Crystal & Symmetry & Method & Result \\
\hline
CsAlBiH & #156 & hybrid DFT (HSE06) & volume of the unit cell (Z = 1) 121.7 Å³; volume per atom 30.42 Å³ \\
Sc$_3$MgC & #221 & SevenNet-l3i5 (machine-learned potential) & volume of the unit cell 96.75 Å³; number of atoms in the cell 5 \\
YBi$_3$Fe$_4$O$_{12}$ & #6 & r2SCAN+U & volume of the unit cell (Z = 1) 276.4 Å³ \\
Sc$_3$InGa$_2$Al$_4$N$_{10}$ & #5 & PET-MAD-S 1.6 (machine-learned potential) & volume of the unit cell 489.0 Å³; number of formula units Z 2; volume per atom 12.22 Å³ \\
CaCu2Au3 & P6/mmm & GAM & volume of the unit cell (6 atoms) 122.1 Å³ \\
YAlS$_3$ & #155 & DFT (PBEsol) & volume of the unit cell (hexagonal axes) 624.3 Å³; number of atoms in the cell 30 \\
Al$_4$P$_2$AsSb & #160 & DFT (r2SCAN) & volume of the unit cell (hexagonal axes, 24 atoms) 556.1 Å³; volume per atom 23.17 Å³ \\
Sr5GeP2 & C2/c & DFT (r2SCAN) & volume of the unit cell (Z = 4) 1029 Å³ \\